Calculated properties

r2SCAN gives the zirconium zinc germanide Zr2ZnGe2 in C2/m, no. 12 a nearest neighbours (Zn–Ge) of 2.46 Å and a nearest neighbours (Zr–Ge) of 2.78 Å.